| formula | symmetry | functional | single-layer ionisation potential [eV] | electron affinity of the monolayer [eV] | monolayer thickness between outermost atomic centers [angstrom] | interlayer spacing in the crystal [angstrom] | closest atomic contact between neighboring layers [angstrom] |
|---|---|---|---|---|---|---|---|
| Th(SO4)(TeO3) | P21/c | r2SCAN+rVV10 | 8.20 | 3.80 | 8.23 | 7.02 | 2.97 |